First-principles data

compound, symmetry, functional, remark, mixing enthalpy with respect to P-3m1 ZrTaSe2Te2 and P-3m1 ZrNbSe2Te2 [meV/atom]
monoclinic Zr2TaNbSe4Te4, "C2/m, #12", BEEF-vdW, doubtful: it includes the strain energy of another functional's geometry, -0.824